KCO3 (potassium peroxydicarbonate) (space group P-1) by DFT-r2SCAN => unit cell volume 154.9 Å³, number of atoms in the cell 10
LuOF (lutetium oxyfluoride) (space group R-3m) by DFT-r2SCAN => unit cell volume (hexagonal axes, Z = 6) 224.8 Å³
La5YP2S4 (space group P1) by DFT-r2SCAN => volume of the conventional unit cell 306.1 Å³, number of formula units Z 1
Ta14Nb4W6GeS3 (space group P4mm) by DFT-r2SCAN => volume of the conventional unit cell (Z = 1) 481.6 Å³, volume per atom 17.20 Å³
LaTlInYSe4 (space group P2/m) by TM => conventional cell volume (8 atoms) 235.8 Å³
Na2Ba3Sc2O5Se2 (space group I4/mmm) by DFT-r2SCAN => conventional cell volume (28 atoms) 533.4 Å³
Ba2Ca3Ge (space group R-3m) by AM05 => unit cell volume (hexagonal axes) 698.0 Å³, number of formula units Z 3
In4AlGaAs4Sb2 (space group C2/m) by DFT-PBEsol => cell volume (Z = 2) 544.9 Å³, volume per atom 22.70 Å³